Simulation summary

La$_{3}$AsO$_{6}$ (Cmc2$_{1}$) by DFT-r2SCAN (remark: signs depend on the cell's orientation) => second-harmonic coefficient (d33) -7.28 pm/V, second-harmonic coefficient (d31) 0.88 pm/V, second-harmonic coefficient (d32) 0.78 pm/V
ordered Mg$_{0.5}$Zn$_{0.5}$Te (Pmc2$_{1}$) by DFT-r2SCAN (remark: signs depend on the cell's orientation) => second-harmonic coefficient (d33) 27.0 pm/V, second-harmonic coefficient (d32) -11.4 pm/V, second-harmonic coefficient (d31) -10.3 pm/V
33R-silicon carbide by DFT-r2SCAN (remark: signs depend on the cell's orientation) => second-harmonic coefficient (d33) 10.2 pm/V, second-harmonic coefficient (d31) -5.76 pm/V, second-harmonic coefficient (d22) 0.73 pm/V
HgBeS$_{2}$ (Cm) by DFT-r2SCAN (remark: signs depend on the cell's orientation) => second-harmonic coefficient (d33) 29.9 pm/V, second-harmonic coefficient (d11) 27.4 pm/V, second-harmonic coefficient (d13) -18.9 pm/V, second-harmonic coefficient (d31) 13.7 pm/V, second-harmonic coefficient (d12) -12.9 pm/V, second-harmonic coefficient (d32) -12.2 pm/V
TaIrGe (F-43m) by DFT-r2SCAN (remark: signs depend on the cell's orientation) => second-harmonic coefficient (d14) 26.1 pm/V
CuPN$_{2}$ (I-42d) by DFT-r2SCAN (remark: signs depend on the cell's orientation) => second-harmonic coefficient (d14) 5.61 pm/V